DFT results

a learned potential, quasi-harmonic to first order, at constant pressure, on a structure that the potential relaxed and DFT didn't run on Ni4 P4 V5 in I4/m, no. 87 finished: heat capacity at constant pressure at 300 K by a learned potential = 283 J/(mol K)
a learned potential, quasi-harmonic to first order, at constant pressure, on a structure that the potential relaxed and DFT didn't run on Bi3 Cu1 Li2 Ti3 in P63/mcm, no. 193 finished: heat capacity at constant pressure at 300 K by a learned potential = 215.1 J/(mol K)
a learned potential, quasi-harmonic to first order, at constant pressure, on a structure that the potential relaxed and DFT didn't run on Y2Zn17 in R-3m finished: heat capacity at constant pressure at 300 K by a learned potential = 471 J/(mol K)
a learned potential, quasi-harmonic to first order, at constant pressure, on a structure that the potential relaxed and DFT didn't run on Co1 Li2 O3 in Fddd, no. 70 finished: heat capacity at constant pressure at 300 K by a learned potential = 111.0 J/(mol K)
a learned potential, quasi-harmonic to first order, at constant pressure, on a structure that the potential relaxed and DFT didn't run on Li2NiMnO4 in P2/m finished: heat capacity at constant pressure at 300 K by a learned potential = 153.6 J/(mol K)
a learned potential, quasi-harmonic to first order, at constant pressure, on a structure that the potential relaxed and DFT didn't run on P2 S7 Ti1 in Fdd2, no. 43 finished: heat capacity at constant pressure at 300 K by a learned potential = 209 J/(mol K)
PET-OMat, quasi-harmonic to first order, at constant pressure, on a structure that the potential relaxed and DFT didn't run on La1 Te1 in Fm-3m, no. 225 finished: heat capacity at constant pressure at 300 K by a learned potential = 49.8 J/(mol K)
a learned potential, quasi-harmonic to first order, at constant pressure, on a structure that the potential relaxed and DFT didn't run on CaLaTc4Si4 in P4/mmm finished: heat capacity at constant pressure at 300 K by a learned potential = 224 J/(mol K)
a learned potential, quasi-harmonic to first order, at constant pressure, on a structure that the potential relaxed and DFT didn't run on Ca2 Sb3 Y2 in I213, no. 199 finished: heat capacity at constant pressure at 300 K by a learned potential = 171.5 J/(mol K)
a learned potential, quasi-harmonic to first order, at constant pressure, on a structure that the potential relaxed and DFT didn't run on Cu2 Ga1 Zn1 in Pnma, no. 62 finished: heat capacity at constant pressure at 300 K by a learned potential = 99.2 J/(mol K)
PET-OMAD, quasi-harmonic to first order, at constant pressure, on a structure that the potential relaxed and DFT didn't run on H4 Li1 Pd3 in Pm-3m, no. 221 finished: heat capacity at constant pressure at 300 K by a learned potential = 138.4 J/(mol K)
PET-OMat, quasi-harmonic to first order, at constant pressure (on a structure that the potential relaxed and DFT didn't) run on As1 Cr1 O4 in P-421m, no. 113 finished: heat capacity at constant pressure at 300 K by a learned potential = 108.6 J/(mol K); vs lab value: As1 Cr1 O4 (phase not stated): heat capacity 119.1 J/(mol K) (298.15 K)
a learned potential, quasi-harmonic to first order, at constant pressure, on a structure that the potential relaxed and DFT didn't run on In3 Ir3 Pb4 in Im-3m, no. 229 finished: heat capacity at constant pressure at 300 K by a learned potential = 249 J/(mol K)
a learned potential, quasi-harmonic to first order, at constant pressure, on a structure that the potential relaxed and DFT didn't run on B4 Mg1 Tc1 in Pbam, no. 55 finished: heat capacity at constant pressure at 300 K by a learned potential = 97.2 J/(mol K)
a learned potential, quasi-harmonic to first order, at constant pressure, on a structure that the potential relaxed and DFT didn't run on Ba1 P3 Pd5 in Cmcm, no. 63 finished: heat capacity at constant pressure at 300 K by a learned potential = 215.1 J/(mol K)
PET-OMat, quasi-harmonic to first order, at constant pressure (on a structure that the potential relaxed and DFT didn't) run on LaPO4 in Cmcm finished: heat capacity at constant pressure at 300 K by a learned potential = 105.6 J/(mol K); vs lab value: LaPO4 (P21/c): heat capacity 101.55 J/(mol K) (298 K)
a learned potential, quasi-harmonic to first order, at constant pressure, on a structure that the potential relaxed and DFT didn't run on As2 Ni2 Pr1 in P4/nmm, no. 129 finished: heat capacity at constant pressure at 300 K by a learned potential = 120.5 J/(mol K)
a learned potential, quasi-harmonic to first order, at constant pressure, on a structure that the potential relaxed and DFT didn't run on Ga3 H1 Mo2 Ti3 in P63/mcm, no. 193 finished: heat capacity at constant pressure at 300 K by a learned potential = 203.4 J/(mol K)
PET-OMat, quasi-harmonic to first order, at constant pressure (on a structure that the potential relaxed and DFT didn't) run on Al3 O7 V1 in R3m, no. 160 finished: heat capacity at constant pressure at 300 K by a learned potential = 190 J/(mol K)
a learned potential, quasi-harmonic to first order, at constant pressure, on a structure that the potential relaxed and DFT didn't run on As1 K1 Mg1 O3 in P213, no. 198 finished: heat capacity at constant pressure at 300 K by a learned potential = 126.6 J/(mol K)
PET-OMAD, quasi-harmonic to first order, at constant pressure (on a structure that the potential relaxed and DFT didn't) run on Ge1 O12 Ta4 in I-4, no. 82 finished: heat capacity at constant pressure at 300 K by a learned potential = 318 J/(mol K)
a learned potential, quasi-harmonic to first order, at constant pressure, on a structure that the potential relaxed and DFT didn't run on As2 Ni2 Sr1 in I4/mmm, no. 139 finished: heat capacity at constant pressure at 300 K by a learned potential = 123.0 J/(mol K)
a learned potential, quasi-harmonic to first order, at constant pressure, on a structure that the potential relaxed and DFT didn't run on Cs5I4Br in R-3m finished: heat capacity at constant pressure at 300 K by a learned potential = 268 J/(mol K)
a learned potential, quasi-harmonic to first order, at constant pressure, on a structure that the potential relaxed and DFT didn't run on Mg2Zn3Si4As9 in C2 finished: heat capacity at constant pressure at 300 K by a learned potential = 405 J/(mol K)